First-principles data

Compound, Space group, Theory, Extinction coefficient k of the film at 365 nm, Film refractive index at 365 nm
Cu2CdGeTe4, I-42m, "r2SCAN+rVV10 with the gap of HSE06, with independent particles", 1.39, 3.28
M-type GdTaO4, "C2/c, #15", "r2SCAN with the gap of HSE06, with independent particles", 0.00, 2.17
CuMgInTe3, "C2221, #20", "r2SCAN+rVV10 with the gap of HSE06, with independent particles", 0.69, 2.88
TiVO3, R-3, "r2SCAN with the gap of HSE06, with independent particles", 0.15, 1.34